| crystal | space group | system | experiment | theory | remark | result |
|---|---|---|---|---|---|---|
| Pt4GeSi | P4/mmm | - | - | r2SCAN | - | formation energy -0.60 eV per atom |
| Sm₂Ru₃Sn₅ | I-43m | - | - | r2SCAN | - | field gradient Vzz (Ru) 6.45 ×10²¹ V/m²; field gradient's asymmetry (Ru) 0.68; quadrupole coupling size (Ru) 71.8 MHz; highest NQR line (Ru) 20.0 MHz |
| CsHf2(PO4)3 | R-3c | - | - | r2SCAN | - | rms displacement at 298 K (O, c) 0.095 Å; rms displacement at 298 K (O, perpendicular to c) 0.106 Å |
| InP | - | diffusion of interstitial aluminum, q=+3 | - | r2SCAN | - | migration barrier (in all three dimensions) 1.63 eV |
| Nb₄TiC₅ | R-3m | - | - | HSE06 | - | calculated band gap 0.00 eV |
| Bi₄Te₅Se | C2/m | - | - | HSE06+SOC | - | undoped Seebeck coefficient (300 K) -22 μV/K; undoped Seebeck coefficient (600 K) -31 μV/K; undoped Seebeck coefficient (900 K) -44 μV/K |
| Cs₂Ag₂HfSe₄ | C222 | - | - | rev-vdW-DF2 | - | formation energy -1.03 eV per atom |
| amorphous Zn₂₆Mg₁₂.₈W₃.₆Ga₃.₂O₅₄.₄ | - | - | - | r²SCAN+rVV10 | a learned potential made the glass | density 5.273 g/cm³; Young's modulus 101.661 GPa; mean coordination of the cations 4.442; mean bond length 1.975 Å; formation energy -2.039 eV/atom |
| CaAs₂ | P2₁/m | - | - | r2SCAN | - | net magnetic moment 0.00 μB per atom |
| Ti₄VCo₃ | Pmmm | - | - | r2SCAN | - | log moment slope with log volume 2.07; hydrostatic bulk modulus 140 GPa |
| CsZn4P3 | P4/mmm | - | - | r2SCAN | - | bulk over shear modulus 1.55; longitudinal sound speed 4.14 km/s; transverse sound speed 2.44 km/s; mean sound speed 2.71 km/s; Debye temperature 290 K; minimum lattice thermal conductivity 0.65 W/(m K) |
| Pnnm NiSb2(101) on I4/mmm Rb2HgO2(001) | - | - | - | r²SCAN+rVV10 | - | shortest distance across 3.70 Å; interface dipole 1.75 eV |
| Ru₂Sn₃ | P-4c2 | - | - | r2SCAN | - | states at the Fermi level 0.036 per eV per atom |
| I4/mmm MoSi2(001) on R-3m B(01-12) | - | - | - | r²SCAN+rVV10 with HSE06 band edges | this method failed a lab check: a barrier's change between two metals on one substrate | electron barrier 1.56 eV; hole barrier 0.49 eV |
| Y3.833In2.167WO12 | R-3 | random alloy | - | r2SCAN | - | mixing energy 11.4 meV/atom; interaction parameter 0.156 eV per shared site; density 6.42 g/cm³; volume above Vegard's law 0.7 % |
| NiCoGaO4 | P4122 | at 600 K | - | r²SCAN+U | - | lattice thermal conductivity 20 W/(m K); isotopically pure lattice thermal conductivity 20 W/(m K); lattice thermal conductivity in 100 nm grains 9.8 W/(m K); lattice thermal diffusivity 5.1 mm²/s; isochoric heat capacity 3.91 MJ/(m³ K); heat capacity weighted anharmonic linewidth percent of frequency 1.2 |
| Fm-3m Ir(111) on top of P6₃/mmc Pm(0001) | - | - | - | r²SCAN+rVV10 | - | work of separation 4.48 J/m²; shortest distance across 2.60 Å; contact potential 2.23 eV |
| koutekite (Cu₅As₂) | - | - | - | r2SCAN | - | absorption of a small sphere in water (400 to 700 nm) 12 μm²/μm³; absorption of a small sphere in water (700 to 1350 nm) 7.6 μm²/μm³ |
| Zr₅In₃S | P6₃/mcm | - | - | r2SCAN | - | unscreened plasma energy of free electrons 2.12 eV; least unscreened plasma energy over polarisations 1.83 eV; lowest plasmon 15.26 eV; sunlight absorbed by an opaque piece 48 %; daylight through a 10 nm film 27 %; width of hyperbolic range 0.00 eV |
| C₆H₁₃FO₅ | P2₁ | - | - | r²SCAN+rVV10 | - | electron mass (along b) 1.9 m_e; electron mass (at 11° from a) 2.8 m_e; electron mass (at 11° from the normal to the ab plane) 18 m_e |
| ZnI₂ | R-3m | - | ZnI2 (I41/acd): band gap = 4.75 eV | r²SCAN+D3(BJ) | - | calculated band gap 2.26 eV |
| Cs₂ZrI₅Br | I4mm | - | - | r²SCAN+rVV10 | - | electron mass (in the ab plane) 0.88 m_e; electron mass (along c) 22 m_e |
| MgCo₄In₃ | P4/mmm | - | - | HSE06 | - | formation energy 0.33 eV per atom |
| Rb₄HIBr₂ | P2/m | - | - | MACE-MPA-0 (machine-learned potential) | - | lowest optical phonon at the zone centre (negative if imaginary) 29.56 cm⁻¹ |